We ran DFT-r2SCAN on FeSnPb (space group Ima2) (on the lattice of RuSnPb) and found that its N(E) within ~0.2 eV of E_F is 0.568 states/eV per atom, its degree of spin polarisation around E_F is -33.26 % and its maximum local spin moment is 2.602 Bohr magnetons. When Yb2NiPdSb2 (space group P-4m2) is calculated with mBEEF (remark: 4f moments left out), the N(E) within ~0.2 eV of E_F is 0.707 states/eV per atom and the maximum local spin moment is 0.000 Bohr magnetons. When TiZrSn2Sb2 (space group P4mm) is calculated with DFT-PBEsol, the N(E) within ~0.2 eV of E_F is 0.479 states/eV per atom. We ran DFT-PBEsol on AgTlVF6 (space group F-43m) (-4.5% biaxial strain in the (111) plane, other dimensions held) (remark: doubtful: the average over energy may be far from the value at the Fermi level itself, and can even change the other way) and found that its N(E) within ~0.2 eV of E_F is 0.904 states/eV per atom. We ran DFT-r2SCAN on Pt5Cu3 (space group P4/mmm) and found that its N(E) within ~0.2 eV of E_F is 1.097 states/eV per atom, its modulus of rigidity (Hill average) is 66.76 GPa, its modulus of elasticity (Hill average) is 182.5 GPa, its elastic constant C11 is 368.9 GPa, its elastic constant C12 is 151.6 GPa and its elastic constant C13 is 193.2 GPa. We ran r²SCAN+SOC on the (001) face of WTaAs3 (space group C2/m) (8.0 Å film) and found that its N(E) within ~0.2 eV of E_F is 0.493 states/eV per atom. We ran vdW-DF-cx on TiAuIn2 (space group P4/mmm) and found that its N(E) within ~0.2 eV of E_F is 0.557 states/eV per atom and its average Fermi velocity is 4.258 10⁵ m/s. When HfIr2Ga (space group I4/mmm) (-1.6% biaxial strain in the (001) plane) is calculated with HSE03+SOC, the N(E) within ~0.2 eV of E_F is 0.218 states/eV per atom, the average Fermi velocity is 9.196 10⁵ m/s, the E_strained − E_unstrained is 8.606 meV per atom and the half-trace of the in-plane stress tensor (compression negative) is -5.656 GPa. When Mg4PdCu2 (space group R-3m) is calculated with DFT-HSE06, the N(E) within ~0.2 eV of E_F is 0.322 states/eV per atom. When Pd7Pb (space group Fm-3m) (on the lattice of Ag7Pb) is calculated with mBEEF, the N(E) within ~0.2 eV of E_F is 1.484 states/eV per atom. When the (100) face of MgPd8 (space group I4/mmm) (8.2 Å film) is calculated with DFT-PBEsol, the N(E) within ~0.2 eV of E_F is 1.499 states/eV per atom. When NiMg3 (space group Pm-3m) is calculated with DFT (LDA), the N(E) within ~0.2 eV of E_F is 0.408 states/eV per atom, the average Fermi velocity is 7.653 10⁵ m/s, the modulus of rigidity (Hill average) is 33.84 GPa, the modulus of elasticity (Hill average) is 86.85 GPa, the elastic constant C11 is 85.85 GPa and the elastic constant C12 is 57.30 GPa. When LiY2Cu2 (space group P4/mbm) is calculated with r²SCAN+rVV10 (remark: doubtful), the N(E) within ~0.2 eV of E_F is 0.804 states/eV per atom. When Ag3CuIn2 (space group Pm) (+0.75% shear strain between [001] and [010]) is calculated with HISS, the N(E) within ~0.2 eV of E_F is 0.218 states/eV per atom, the E_strained − E_unstrained is 0.130 meV per atom and the tangential stress is 0.281 GPa. When YGe2 (space group I41/amd) is calculated with DFT-r2SCAN, the N(E) within ~0.2 eV of E_F is 0.323 states/eV per atom. We ran BLYP on Ir3Cu5 (space group P4mm) and found that its N(E) within ~0.2 eV of E_F is 0.966 states/eV per atom. When CoB (cobalt monoboride) (space group Pnma) (+4.5% shear strain between [100] and [010]) is calculated with WC (remark: doubtful: the average over energy may be far from the value at the Fermi level itself, and can even change the other way), the N(E) within ~0.2 eV of E_F is 0.202 states/eV per atom. We ran revTPSS on NbRhAu (space group I4mm) and found that its N(E) within ~0.2 eV of E_F is 0.655 states/eV per atom and its average Fermi velocity is 3.393 10⁵ m/s. We ran optB86b-vdW on Ti2GaN (space group R-3m) and found that its N(E) within ~0.2 eV of E_F is 0.428 states/eV per atom and its average Fermi velocity is 3.267 10⁵ m/s. We ran DFT-r2SCAN on VWZn (space group P3m1) (+2% biaxial strain in the (11-20) plane, other dimensions held) and found that its N(E) within ~0.2 eV of E_F is 0.786 states/eV per atom, its average Fermi velocity is 2.841 10⁵ m/s, its E_strained − E_unstrained is 16.66 meV per atom and its half-trace of the in-plane stress tensor (compression negative) is 8.709 GPa. When Ge3Si3C2 (space group Pmm2) (-3.6% uniaxial strain along [001]) is calculated with DFT-PBEsol, the N(E) within ~0.2 eV of E_F is 0.050 states/eV per atom, the E_strained − E_unstrained is 9.240 meV per atom and the stress along the uniaxial loading direction (positive for tension) is -5.051 GPa. When LaAgPb (space group P63mc) is calculated with WC, the N(E) within ~0.2 eV of E_F is 0.194 states/eV per atom. We ran DFT-PBEsol on CoCu2Ti4 (space group R-3m) (on the lattice of CoCu2Al4) and found that its N(E) within ~0.2 eV of E_F is 1.162 states/eV per atom. We ran DFT-PBEsol on LuCo (space group R-3m) and found that its N(E) within ~0.2 eV of E_F is 1.022 states/eV per atom, its average Fermi velocity is 3.576 10⁵ m/s, its degree of spin polarisation around E_F is -30.81 %, its maximum local spin moment is 0.648 Bohr magnetons and its relative energy vs. the Cmcm polymorph is 446.7 meV per atom.